Computed values

formula  symmetry  theory  remark  result
cubic perovskite CsCaF3  Pm-3m  optB88-vdW  -  volume of the conventional unit cell (5 atoms) 93.96 Å³
rhombohedral CuFeC2O6  R-3, #148  MACE-MPA-0 (machine-learned potential)  -  volume of the conventional unit cell (hexagonal axes, 30 atoms) 299.5 Å³
monoclinic BaMo(PO4)2  C2/m, #12  DFT-r2SCAN  -  unit cell volume (24 atoms) 340.8 Å³
Ge2SnN4  R3m  DFT-PBE  -  volume of the conventional unit cell (hexagonal axes, 42 atoms) 479.7 Å³
triclinic Cm2Ge2O7  P1, #1  DFT-r2SCAN  -  cell volume 297.9 Å³; number of atoms in the cell 22; volume per atom 13.54 Å³
triclinic ordered BeGe0.6Si0.4N2  P1, #1  DFT-PBE  -  volume of the conventional unit cell 181.0 Å³; number of atoms in the cell 20
orthorhombic SnPbGe2  Pmm2, #25  MACE-MPA-0 (machine-learned potential)  -  unit cell volume (Z = 1) 122.2 Å³
monoclinic CaFe2Si4O12  C2, #5  r2SCAN+U  -  volume of the unit cell 431.3 Å³; number of formula units Z 2; volume per atom 11.35 Å³
NASICON-type AgSn2(PO4)3  -  DFT-r2SCAN  -  cell volume V (hexagonal axes, 108 atoms) 1469 Å³
tetragonal CaAuBi2  P4/nmm, #129  r2SCAN+rVV10  -  conventional cell volume (Z = 2) 210.6 Å³
orthorhombic LaInHgSe3  Cmcm, #63  PET-OMat-S (machine-learned potential)  -  cell volume 732.8 Å³; number of atoms in the cell 24
L12 CoNi3  Pm-3m  DFT-r2SCAN  -  conventional cell volume 42.20 Å³; number of atoms in the cell 4
monoclinic ZrSe2Br2  C2/m, #12  rVV10  -  unit cell volume 558.4 Å³; number of atoms in the cell 20
tetragonal Pb4CGe3  P-4m2, #115  rev-vdW-DF2  -  unit cell volume 240.8 Å³; number of formula units Z 1; volume per atom 30.10 Å³
HfRe3N6  P63/mcm  DFT-r2SCAN  -  unit cell volume 227.4 Å³; number of atoms in the cell 20; volume per atom 11.37 Å³
HgAl8  I4/mmm  SG4  -  unit-cell volume 303.1 Å³; number of formula units Z 2
tetragonal zinc telluride  P42/mnm, #136  r2SCAN+rVV10  -  cell volume 236.7 Å³; number of formula units Z 4
rhombohedral Ba8Mn3Os4WO24  R-3m, #166  r2SCAN+U  -  cell volume V (hexagonal axes, Z = 3) 1672 Å³
In2TeSe  R3m  r2SCAN+rVV10  -  volume of the conventional unit cell (hexagonal axes) 391.0 Å³; number of formula units Z 3
cubic double perovskite barium zinc tungstate  -  DFT-PBEsol  -  volume of the unit cell (40 atoms) 529.3 Å³
rhombohedral Mn5SSe3Te  R3m, #160  DFT-r2SCAN  not the ground state  volume of the unit cell (hexagonal axes) 791.4 Å³; number of formula units Z 3
cubic La6C2BiSb  Fm-3m, #225  DFT-r2SCAN  -  volume of the conventional unit cell 1129 Å³; number of atoms in the cell 40; volume per atom 28.23 Å³
cubic CaPbY4O8  F-43m, #216  DFT-PBEsol  -  unit cell volume 894.6 Å³; number of atoms in the cell 56; volume per atom 15.97 Å³
cubic ordered K0.75Na0.25H  Pm-3m, #221  PET-OMAD-S (machine-learned potential)  -  cell volume 161.5 Å³; number of atoms in the cell 8; volume per atom 20.19 Å³